Calculations on C6H14ClNO3Zn in P-1 with r2SCAN+rVV10 yield a field gradient Vzz (N) of -9.17 ×10²¹ V/m², a field gradient's asymmetry (N) of 0.01, a quadrupole coupling size (N) of 4.53 MHz, a highest NQR line (N) of 3.41 MHz, a field gradient Vzz (Zn) of -5.40 ×10²¹ V/m² and a field gradient's asymmetry (Zn) of 0.33.

Calculations on Zn5Au4Sc2 in Fmmm with r2SCAN yield a field gradient Vzz (Sc) of 5.68 ×10²¹ V/m², a field gradient's asymmetry (Sc) of 0.05, a quadrupole coupling size (Sc) of 30.2 MHz and a highest NQR line (Sc) of 6.47 MHz.